Compound & Space group & Theory & Result \\
\hline
InHf$_2$Mg & P4/mmm, no. 123 & HISS & unit cell volume 85.52 Å³; number of formula units Z 1 \\
In$_3$Y$_2$N$_5$ & Immm, no. 71 & DFT-PBEsol & unit cell volume 266.7 Å³; number of atoms in the cell 20; volume per atom 13.34 Å³ \\
AlCu$_{16}$La$_{15}$O$_{48}$ & R3, no. 146 & r2SCAN+U & unit cell volume (hexagonal axes, 240 atoms) 2750 Å³ \\
HgCd$_2$S$_3$ & P3m1, no. 156 & DFT-PBEsol & unit cell volume 150.2 Å³; number of atoms in the cell 6 \\